{"formula": "InMgCuBaSe4", "sg": "#82", "xc": "r2SCAN", "volumetric mass density [g/cm3]": 5.07, "formation energy ΔEcp relative to the most competing phases [meV/atom]": 92, "cohesive energy per atom [eV per atom]": 3.68}
{"formula": "brownmillerite-type In2Sr2O5", "case": "interstitial H (H_{i})", "xc": "r2SCAN with HSE06 band edges", "trap level Et − Ev (+/-) [eV]": 2.17, "trap depth Ec − Et (+/-) [eV]": 0.13}
{"formula": "Ar2CrF10", "sg": "#166", "xc": "HSE06", "calculated band-gap energy [eV]": 2.8}
{"formula": "NbS", "sg": "Pnma", "xc": "r2SCAN", "shear modulus [GPa]": 79.1, "E [GPa]": 197, "ν": 0.25, "volumetric mass density [g/cm3]": 6.47, "bulk modulus under hydrostatic loading [GPa]": 129, "elastic anisotropy index Aᵁ": 1.0}
{"formula": "ZrRbS2F", "sg": "#11", "case": "300 K", "xc": "r2SCAN+rVV10", "a-axis κph within one 100 nm crystallite [W m-1 K-1]": 0.85, "intragrain lattice thermal conductivity along b for a grain size of 100 nm [W m-1 K-1]": 2.8, "single-grain lattice thermal conductivity κl (c axis, 100 nm grain) [W m-1 K-1]": 0.49}
{"formula": "SiBr2Cl2 (100) surface", "sg": "#15", "xc": "r2SCAN+rVV10", "surface energy per unit area [J/m²]": 0.1}
{"formula": "CrMo5V4", "sg": "#123", "xc": "r2SCAN", "V 3d electron count per atom (filled states)": 3.9, "V 3d-band center vs. EF (occupied states) [eV]": -1.70, "Mo 4d electron count per atom (filled states)": 5.3, "Mo 4d-band center vs. EF (occupied states) [eV]": -2.32, "Cr 3d electron count per atom (filled states)": 5.1, "Cr 3d-band center vs. EF (occupied states) [eV]": -2.03}
{"formula": "SnEu2S4", "sg": "#55", "xc": "HSE06", "calculated band-gap energy [eV]": 0.0}
{"formula": "MoAl3", "sg": "Immm", "xc": "r2SCAN", "principal EFG component Vzz at the Mo site [×10²¹ V/m²]": 6.43, "asymmetry parameter of the electric field gradient at Mo": 0.95, "modulus of the molybdenum nuclear quadrupole coupling e²Qq/h [MHz]": 3.42, "highest nuclear quadrupole resonance frequency of molybdenum [MHz]": 0.911}
{"formula": "amorphous In87Zn13 oxide", "xc": "r2SCAN+rVV10", "remark": "a learned potential made the glass; this method failed its lab check; its conductivities tend to be low", "vibrational thermal conductivity at 100 K in the Allen–Feldman model [W m-1 K-1]": 0.458, "vibrational thermal conductivity at 150 K in the Allen–Feldman model [W m-1 K-1]": 0.600, "vibrational thermal conductivity at 200 K in the Allen–Feldman model [W m-1 K-1]": 0.697, "vibrational thermal conductivity at 250 K in the Allen–Feldman model [W m-1 K-1]": 0.762, "vibrational thermal conductivity at 400 K in the Allen–Feldman model [W m-1 K-1]": 0.859, "vibrational thermal conductivity at 500 K in the Allen–Feldman model [W m-1 K-1]": 0.887}
{"formula": "Fm-3m NbN(100) on P6/mmm ThIr5(10-10)", "xc": "r2SCAN+rVV10", "interfacial work of separation [J/m²]": 3.02, "shortest nearest-neighbour distance across the interface [Å]": 2.10, "contact potential difference [eV]": -2.53}
{"formula": "RhCs4O4 (100) surface", "sg": "#87", "case": "thickness t = 17.2 Å", "xc": "SCAN+rVV10", "remark": "not the ground state", "max. atomic spin moment ms [μB]": 1.631}
{"formula": "CuCaSrSi3 (111) surface", "sg": "#69", "case": "CuSi termination above SrCa", "xc": "r2SCAN", "surface energy per unit area [J/m²]": 1.0}
{"formula": "PuBaBr6", "sg": "#148", "xc": "r2SCAN+rVV10 shifted to the HSE06 gap", "no(589 nm)": 2.09, "refractive index along the c axis at 589 nm": 2.27}
{"formula": "Ga2Al3La6Ge", "sg": "#5", "xc": "PET-MAD-S 1.6 (machine-learned potential)", "remark": "doubtful: the cell is unstable against strain in DFT", "isotropic shear modulus μ (Hill approximation) [GPa]": 19.80, "Hill Young's modulus EH [GPa]": 52.55, "Poisson's ratio (Hill)": 0.327, "aggregate compressional wave velocity VP [km s⁻¹]": 3.726, "polycrystalline shear wave velocity [km s⁻¹]": 1.890, "Debye temperature derived from elastic moduli [K]": 207.4}
{"formula": "Ir2B3", "sg": "#194", "xc": "r2SCAN", "formation enthalpy [eV per atom]": -0.1}
{"formula": "HoTe3", "sg": "Cmcm", "xc": "r2SCAN+rVV10", "position of the reflectivity dip [nm]": 460, "reflectance at the dip [%]": 26}
{"formula": "MoCdTeO6", "sg": "#113", "case": "Cd antisite on the Te site (Cd_{Te}), at the chemical potential limit most favorable to the defect", "xc": "r2SCAN+rVV10 with HSE06 band edges", "energy of formation for net charge 0 with the electron chemical potential at the VBM [eV]": 3.77, "energy of formation for net charge -1 with the electron chemical potential at the VBM [eV]": 5.82, "energy of formation for net charge -2 with the electron chemical potential at the VBM [eV]": 7.20}
{"formula": "GaKGeSeS3", "sg": "#1", "xc": "PBEsol", "wavenumber of the lowest-lying optical phonon at the Brillouin zone centre (negative if imaginary) [1/cm]": 50.32}
{"formula": "Co3Ba2F10", "sg": "#12", "xc": "r2SCAN+U", "energy above the convex hull [meV/atom]": 0.0, "volumetric mass density [g/cm3]": 5.17}
{"formula": "HfZr2TiN2", "sg": "Amm2", "xc": "SCAN", "reflectance (589 nm) [%]": 47.35, "refractive index n (λ = 589 nm)": 3.164, "589 nm extinction coefficient": 2.589, "refractive index n (λ = 193 nm)": 1.990, "193 nm extinction coefficient": 1.933}
{"formula": "CsYbAlTe3", "sg": "Cmcm", "xc": "r2SCAN+rVV10", "real relative permittivity (n² − k²) at 633 nm": 6.2, "dielectric loss factor ε″ at 633 nm wavelength": 1.2}
{"formula": "AlAgSiS4", "sg": "#82", "xc": "LDA", "wavenumber of the lowest-lying optical phonon at the Brillouin zone centre (negative if imaginary) [1/cm]": 70.63}
{"formula": "AuCo3Sb12", "sg": "#148", "xc": "r2SCAN+rVV10", "Co 3d partial density of states at the Fermi level per eV per Co atom": 0.79, "Au 5d partial density of states at the Fermi level per eV per Au atom": 0.28, "Sb 5s partial density of states at the Fermi level per eV per Sb atom": 0.077, "Sb 5p partial density of states at the Fermi level per eV per Sb atom": 0.26}
{"formula": "VTlCl2F", "sg": "#123", "xc": "r2SCAN+U", "energy above the convex hull [meV/atom]": 46, "volumetric mass density [g/cm3]": 5.41, "DFT+SOC formation energy [eV per atom]": -1.780}
{"formula": "KBiC2O6", "sg": "#15", "xc": "r2SCAN + spin-orbit coupling", "band gap Eg including spin-orbit coupling (r2SCAN) [eV]": 3.76}
{"formula": "ZnGa2SeS3", "sg": "P1", "xc": "r2SCAN", "clamped-ion dielectric permittivity ε(∞)": 5.80, "ionic permittivity": 3.10, "refractive index n": 2.41, "optical birefringence": 0.030, "sub-bandgap reflectance": 0.171, "electronic polarisability [Å³ per formula unit]": 22.4}
{"formula": "Sc5YS6", "sg": "#12", "xc": "r2SCAN", "Bader volume averaged over Y sites [Å3]": 14.4, "Bader volume averaged over Sc sites [Å3]": 10.9, "Bader volume averaged over S sites [Å3]": 25.0}
{"formula": "BaLiF3", "sg": "#221", "xc": "revPBE", "formation enthalpy [eV per atom]": -3.4}
{"formula": "VNb6In2Cl18", "sg": "#148", "xc": "r2SCAN+U", "principal EFG component Vzz at the In site [×10²¹ V/m²]": -0.046, "asymmetry parameter of the electric field gradient at In": 0.00, "modulus of the indium nuclear quadrupole coupling e²Qq/h [MHz]": 0.855, "highest nuclear quadrupole resonance frequency of indium [MHz]": 0.143, "principal EFG component Vzz at the Nb site [×10²¹ V/m²]": -7.15, "asymmetry parameter of the electric field gradient at Nb": 0.03}
{"formula": "In3Ga8Sn", "sg": "P3m1", "xc": "r2SCAN", "unscreened free-carrier plasma energy ħω_p [eV]": 8.40, "smallest principal value of unscreened ħω_p [eV]": 7.77, "first (lowest) plasmon energy [eV]": 12.70, "negative of the ratio of the real to the imaginary part of the permittivity at 633 nm": 3.2, "percentage of solar radiation absorbed by an opaque slab [%]": 8, "T_lum (film thickness 10 nm) [%]": 10}
{"formula": "TlRh7", "sg": "#225", "xc": "PET-OMat-S (machine-learned potential)", "isotropic shear modulus μ (Hill approximation) [GPa]": 103.1, "Hill Young's modulus EH [GPa]": 267.0, "second-order elastic constant C11 [GPa]": 310.0, "second-order elastic constant C12 [GPa]": 170.0, "second-order elastic constant C44 [GPa]": 133.7, "Poisson's ratio (Hill)": 0.295}